Calculated properties

CaVSi2O6 (space group #15) was studied in Boltzmann equation in r2SCAN+U (remark: without scattering by spins), where its κL,max/κL,min at 300 K from the r²SCAN+U phonon BTE equals 1.72, its κ_lat along the lowest-conductivity axis (T = 300 K, BTE, r²SCAN+U) equals 6.32 W/m-K, its average lattice thermal conductivity at 300 K from the Boltzmann transport equation with r2SCAN+U equals 8.06 W/m-K and its average κ_lat (r2SCAN+U, 300 K, grain size 50 nm) equals 5.1 W/m-K.